Simulation summary

Formula	Space group	Case	Method	Remark	Result
BaCaMgAsP	Cmc21	holes	r2SCAN+SOC	The undoped crystal's own electrons and holes change the coefficient by 10 μV/K or more up to 10¹⁸ per cm³ at 900 K, and the second set's often at heavier doping and lower temperature too. Those values hang on the gap, and on giving electrons and holes the same relaxation time. r2SCAN usually makes a gap too narrow. HSE06 gives these bands a gap of 1.29 eV	Seebeck coefficient at room temperature and a carrier concentration of 1e+18 cm⁻³ 436 uV/K; Seebeck coefficient at room temperature and a carrier concentration of 1e+19 cm⁻³ 246 uV/K; Seebeck coefficient at room temperature and a carrier concentration of 1e+20 cm⁻³ 104 uV/K; Seebeck coefficient at room temperature and a carrier concentration of 1e+21 cm⁻³ 29 uV/K
tetragonal Bi$_2$Ni$_4$Ti$_3$Sb$_2$	I-42m, No. 121	holes	r2SCAN+SOC	The undoped crystal's own electrons and holes change the coefficient by 10 μV/K or more up to 10¹⁹ per cm³ at 600 K and up to 10²⁰ at 900 K, and the second set's often at heavier doping and lower temperature too. Those values, of which some even have their sign reversed, hang on the gap, and on giving electrons and holes the same relaxation time. HSE06 gives these bands a gap of 0.63 eV	Seebeck coefficient at room temperature and a carrier concentration of 1e+18 cm⁻³ 568 uV/K; Seebeck coefficient at room temperature and a carrier concentration of 1e+19 cm⁻³ 370 uV/K; Seebeck coefficient at room temperature and a carrier concentration of 1e+20 cm⁻³ 174 uV/K; Seebeck coefficient at room temperature and a carrier concentration of 1e+21 cm⁻³ 53 uV/K
tetragonal GaZn$_2$CuTe$_4$	I-42m, No. 121	holes	r2SCAN+SOC	The undoped crystal's own electrons and holes change the coefficient by 10 μV/K or more up to 10¹⁸ per cm³ at 900 K, and the second set's often at heavier doping and lower temperature too. Those values hang on the gap, and on giving electrons and holes the same relaxation time. r2SCAN usually makes a gap too narrow. HSE06 gives these bands a gap of 1.54 eV	Seebeck coefficient at room temperature and a carrier concentration of 1e+18 cm⁻³ 443 uV/K; Seebeck coefficient at room temperature and a carrier concentration of 1e+19 cm⁻³ 252 uV/K; Seebeck coefficient at room temperature and a carrier concentration of 1e+20 cm⁻³ 96 uV/K; Seebeck coefficient at room temperature and a carrier concentration of 1e+21 cm⁻³ 32 uV/K
monoclinic sodium cuprate(III) (NaCuO$_2$)	C2/m, No. 12	n-type conduction	r2SCAN+SOC	The undoped crystal's own electrons and holes change the coefficient by 10 μV/K or more up to 10¹⁸ per cm³ at 600 K and up to 10¹⁹ at 900 K, and the second set's often at heavier doping and lower temperature too. Those values hang on the gap, and on giving electrons and holes the same relaxation time. r2SCAN usually makes a gap too narrow. HSE06 gives these bands a gap of 2.52 eV	Seebeck coefficient at room temperature and a carrier concentration of 1e+18 cm⁻³ -588 uV/K; Seebeck coefficient at room temperature and a carrier concentration of 1e+19 cm⁻³ -391 uV/K; Seebeck coefficient at room temperature and a carrier concentration of 1e+20 cm⁻³ -204 uV/K; Seebeck coefficient at room temperature and a carrier concentration of 1e+21 cm⁻³ -74 uV/K
CaMgGe	P-62m	holes	HSE06+SOC	-	Seebeck coefficient at room temperature and a carrier concentration of 1e+18 cm⁻³ 352 uV/K; Seebeck coefficient at room temperature and a carrier concentration of 1e+19 cm⁻³ 179 uV/K; Seebeck coefficient at room temperature and a carrier concentration of 1e+20 cm⁻³ 71 uV/K; Seebeck coefficient at room temperature and a carrier concentration of 1e+21 cm⁻³ 32 uV/K
rhombohedral BiYCa$_2$O$_6$	R3, No. 146	holes	r2SCAN+SOC	The holes are so heavy that they may hop rather than move in bands, which the calculation assumes	Seebeck coefficient at room temperature and a carrier concentration of 1e+18 cm⁻³ 816 uV/K; Seebeck coefficient at room temperature and a carrier concentration of 1e+19 cm⁻³ 617 uV/K; Seebeck coefficient at room temperature and a carrier concentration of 1e+20 cm⁻³ 420 uV/K; Seebeck coefficient at room temperature and a carrier concentration of 1e+21 cm⁻³ 227 uV/K
orthorhombic MoDyB$_4$	Pbam, No. 55	holes	r2SCAN+SOC	The undoped crystal's own electrons and holes change the coefficient by 10 μV/K or more up to 10¹⁸ per cm³ at 300 K, up to 10¹⁹ at 600 K and up to 10²⁰ at 900 K, and the second set's often at heavier doping and lower temperature too. Those values, of which some even have their sign reversed, hang on the gap, and on giving electrons and holes the same relaxation time. r2SCAN usually makes a gap too narrow. In the DFT code and without spin-orbit coupling, HSE06 gives these bands a gap of 0.49 eV	Seebeck coefficient at room temperature and a carrier concentration of 1e+18 cm⁻³ 524 uV/K; Seebeck coefficient at room temperature and a carrier concentration of 1e+19 cm⁻³ 358 uV/K; Seebeck coefficient at room temperature and a carrier concentration of 1e+20 cm⁻³ 170 uV/K; Seebeck coefficient at room temperature and a carrier concentration of 1e+21 cm⁻³ 30 uV/K
Ba2AgSbO6	I4/m	electrons	HSE06+SOC	-	Seebeck coefficient at room temperature and a carrier concentration of 1e+18 cm⁻³ -729 uV/K; Seebeck coefficient at room temperature and a carrier concentration of 1e+19 cm⁻³ -531 uV/K; Seebeck coefficient at room temperature and a carrier concentration of 1e+20 cm⁻³ -333 uV/K; Seebeck coefficient at room temperature and a carrier concentration of 1e+21 cm⁻³ -147 uV/K
orthorhombic cadmium selenate (CdSeO$_4$)	Pmn2$_1$, No. 31	n-type conduction	HSE06+SOC	-	Seebeck coefficient at room temperature and a carrier concentration of 1e+18 cm⁻³ -362 uV/K; Seebeck coefficient at room temperature and a carrier concentration of 1e+19 cm⁻³ -175 uV/K; Seebeck coefficient at room temperature and a carrier concentration of 1e+20 cm⁻³ -50 uV/K
SrCa2N2	P-3m1	electrons	HSE06+SOC	-	Seebeck coefficient at room temperature and a carrier concentration of 1e+18 cm⁻³ -325 uV/K; Seebeck coefficient at room temperature and a carrier concentration of 1e+19 cm⁻³ -145 uV/K; Seebeck coefficient at room temperature and a carrier concentration of 1e+20 cm⁻³ -49 uV/K; Seebeck coefficient at room temperature and a carrier concentration of 1e+21 cm⁻³ -61 uV/K
cubic silver tetrathiophosphate (Ag$_3$PS$_4$)	P-43n, No. 218	holes	HSE06+SOC	-	Seebeck coefficient at room temperature and a carrier concentration of 1e+18 cm⁻³ 619 uV/K; Seebeck coefficient at room temperature and a carrier concentration of 1e+19 cm⁻³ 421 uV/K; Seebeck coefficient at room temperature and a carrier concentration of 1e+20 cm⁻³ 230 uV/K; Seebeck coefficient at room temperature and a carrier concentration of 1e+21 cm⁻³ 80 uV/K
tetragonal Sn$_2$ZnMgAs$_4$	I-4, No. 82	n-type conduction	HSE06+SOC	-	Seebeck coefficient at room temperature and a carrier concentration of 1e+18 cm⁻³ -167 uV/K; Seebeck coefficient at room temperature and a carrier concentration of 1e+19 cm⁻³ -52 uV/K; Seebeck coefficient at room temperature and a carrier concentration of 1e+20 cm⁻³ -48 uV/K
orthorhombic La$_3$SbS$_6$	Cmc2$_1$, No. 36	holes	r2SCAN+SOC	-	Seebeck coefficient at room temperature and a carrier concentration of 1e+18 cm⁻³ 684 uV/K; Seebeck coefficient at room temperature and a carrier concentration of 1e+19 cm⁻³ 485 uV/K; Seebeck coefficient at room temperature and a carrier concentration of 1e+20 cm⁻³ 287 uV/K; Seebeck coefficient at room temperature and a carrier concentration of 1e+21 cm⁻³ 87 uV/K
trigonal Ge$_3$Si$_2$O$_{25}$P$_6$	P-31c, No. 163	n-type conduction	r2SCAN+SOC	-	Seebeck coefficient at room temperature and a carrier concentration of 1e+18 cm⁻³ -436 uV/K; Seebeck coefficient at room temperature and a carrier concentration of 1e+19 cm⁻³ -243 uV/K; Seebeck coefficient at room temperature and a carrier concentration of 1e+20 cm⁻³ -93 uV/K; Seebeck coefficient at room temperature and a carrier concentration of 1e+21 cm⁻³ -17 uV/K
Sr5Bi2O2	P4/mmm	electrons	HSE06+SOC	-	Seebeck coefficient at room temperature and a carrier concentration of 1e+18 cm⁻³ -342 uV/K; Seebeck coefficient at room temperature and a carrier concentration of 1e+19 cm⁻³ -160 uV/K; Seebeck coefficient at room temperature and a carrier concentration of 1e+20 cm⁻³ -42 uV/K
CsAgCl3	I4/mmm	holes	HSE06+SOC	-	Seebeck coefficient at room temperature and a carrier concentration of 1e+18 cm⁻³ -5 uV/K; Seebeck coefficient at room temperature and a carrier concentration of 1e+19 cm⁻³ -5 uV/K; Seebeck coefficient at room temperature and a carrier concentration of 1e+20 cm⁻³ -5 uV/K; Seebeck coefficient at room temperature and a carrier concentration of 1e+21 cm⁻³ 2 uV/K